Computed values

MnNi6Pt12 [R-3] by r2SCAN => magnetic moment 0.71 μB/atom
HfTa2SiC4 [#156] by r²SCAN-L => density of states within about 0.2 eV of the Fermi level 0.199 states/eV per atom